{"formula": "CoB4O7", "sg": "Cmcm", "xc": "r2SCAN+U", "formation energy from the elements [eV atom⁻¹]": -2.43}
{"formula": "Ag3IrBr8", "sg": "R-3m", "xc": "r2SCAN+rVV10", "formation energy from the elements [eV atom⁻¹]": -0.36}
{"formula": "Ti3Mo2C2N3", "sg": "R3m", "xc": "DFT (PBEsol)", "formation energy from the elements [eV atom⁻¹]": -1.00}
{"formula": "MnCuFe2Pt2Ni6", "sg": "I4mm", "xc": "MACE-MPA-0 (machine-learned potential)", "formation energy from the elements [eV atom⁻¹]": -0.07}
{"formula": "CaYF5", "sg": "P21/c", "xc": "r2SCAN+U", "formation energy from the elements [eV atom⁻¹]": -4.38}
{"formula": "Ni3Sn2In", "sg": "Cmcm", "xc": "r2SCAN meta-GGA", "formation energy from the elements [eV atom⁻¹]": -0.17}
{"formula": "KAgBe2F6", "sg": "C2/c", "xc": "r2SCAN meta-GGA", "formation energy from the elements [eV atom⁻¹]": -2.97}
{"formula": "Bi2O2IBr", "sg": "P4mm", "xc": "r2SCAN+rVV10", "formation energy from the elements [eV atom⁻¹]": -1.19}
{"formula": "Ba(O2)2 (barium superoxide)", "sg": "C2/c", "xc": "r2SCAN meta-GGA", "formation energy from the elements [eV atom⁻¹]": -1.21}
{"formula": "Ge4S2SeTe", "sg": "P4mm", "xc": "DFT-LDA", "formation energy from the elements [eV atom⁻¹]": -0.20}
{"formula": "Cu2AuGeTe4", "sg": "I-42m", "xc": "r2SCAN+rVV10", "formation energy from the elements [eV atom⁻¹]": -0.08}
{"formula": "Ta3VCr8", "sg": "P-4m2", "xc": "r2SCAN meta-GGA", "formation energy from the elements [eV atom⁻¹]": 0.11}
{"formula": "CaRu2S5O", "sg": "Cm", "xc": "DFT-LDA", "remark": "doubtful: it includes the strain energy of another functional's geometry", "formation energy from the elements [eV atom⁻¹]": -0.93}
{"formula": "Sr3Al2O6 (tristrontium aluminate)", "sg": "P21", "xc": "HSE06 hybrid DFT", "formation energy from the elements [eV atom⁻¹]": -2.98, "observed": "Sr3Al2O6 (Pa-3): formation enthalpy -3544.7 kJ/mol, or -3.3398 eV/atom (298 K)"}
{"formula": "Hf3Pd3Al2", "sg": "P63/mcm", "xc": "r2SCAN meta-GGA", "formation energy from the elements [eV atom⁻¹]": -0.75}
{"formula": "La3Ni2Ga3", "sg": "C2/m", "xc": "r2SCAN meta-GGA", "formation energy from the elements [eV atom⁻¹]": -0.59}